Computed values

crystal & space group & method & remark & result \\
\hline
NaAg$_{2}$ & Fd-3m & PBEsol & - & volume of the unit cell (Z = 8) 483.8 Å³; volume per atom 20.16 Å³ \\
CdSn$_{4}$Se$_{5}$ & I4/m & rMS-RPBEl & doubtful: the cells may differ in a second way, such as a distortion that only some of them made, so their differences needn't come from the stated change & unit cell volume (Z = 2) 536.8 Å³ \\
Ba$_{2}$SiO$_{2}$S$_{2}$ & P2$_{1}$/m & r²SCAN & - & volume of the unit cell 309.0 Å³; number of formula units Z 2 \\
FeIr$_{4}$ & I4/m & r²SCAN & - & volume of the unit cell (10 atoms) 138.6 Å³ \\